Computed values

Formula & Space group & lab value & Theory & Result \\
\hline
orthorhombic Na$_{2}$YbWO$_{4}$(PO$_{4}$) & Ibca & - & DFT (r2SCAN) & magnetisation 0.063 T \\
monoclinic Fe$_{2}$O$_{3}$ & C2/c & Fe2O3 (maghemite (γ)): saturation magnetisation 0.5 T & r2SCAN+U & magnetisation 0.00 T; lead of parallel spins over the best other order -260 meV per magnetic atom \\
orthorhombic Sc$_{12}$Co$_{5}$In & Immm & - & DFT (r2SCAN) & magnetisation 0.001 T; spin polarisation at Fermi level -28 % \\
monoclinic Y$_{3}$Zn$_{4}$In$_{2}$ & C2/m & - & DFT (r2SCAN) & magnetisation 0.033 T; spin polarisation at Fermi level 14 % \\
hexagonal BaIr & P6$_{3}$/mmc & - & r2SCAN+rVV10 & magnetisation 0.14 T; spin polarisation at Fermi level -26 % \\
LiAg2NpCl8 & P2/m & - & r2SCAN+rVV10 & magnetisation 0.079 T; spin polarisation at Fermi level 100 % \\
MnAuZn & P-62m & - & DFT (r2SCAN) & magnetisation 0.99 T; spin polarisation at Fermi level -34 % \\
cubic NpP & Fm$\bar{3}$m & - & DFT (r2SCAN) & magnetisation 0.95 T; spin polarisation at Fermi level 48 % \\
Fe2Zn & Cmcm & - & DFT (r2SCAN) & magnetisation 1.57 T; spin polarisation at Fermi level -17 % \\
hexagonal CeRh$_{3}$B$_{2}$ & P6/mmm & saturation moment per atom 0.067 μB (CeCo3B2 type, 4.2 K) & DFT (r2SCAN) & magnetisation 0.14 T; spin polarisation at Fermi level 7 % \\
monoclinic LaCu$_{2}$F$_{6}$ & C2/m & - & DFT (r2SCAN) & magnetisation 0.088 T; spin polarisation at Fermi level -100 % \\
orthorhombic Sc$_{3}$RhSi$_{3}$ & Pnma & - & DFT (r2SCAN) & magnetisation 0.024 T; spin polarisation at Fermi level 18 % \\
orthorhombic RbAlCrF$_{6}$ & Imma & - & r2SCAN+U & magnetisation 0.36 T \\
monoclinic Zr$_{2}$Ti$_{4}$Zn$_{3}$N$_{3}$ & C2/c & - & DFT (r2SCAN) & magnetisation 0.058 T; spin polarisation at Fermi level 16 % \\
monoclinic Ti$_{4}$Co$_{2}$Ni$_{3}$ & C2/m & - & DFT (r2SCAN) & magnetisation 0.014 T; spin polarisation at Fermi level 38 % \\
cubic Fr$_{2}$CoF$_{6}$ & Fm$\bar{3}$m & - & r2SCAN+U & magnetisation 0.062 T \\
orthorhombic Ba$_{2}$MnGaSe$_{5}$ & Cmc2$_{1}$ & - & r2SCAN+rVV10 & magnetisation 0.19 T; spin polarisation at Fermi level 100 % \\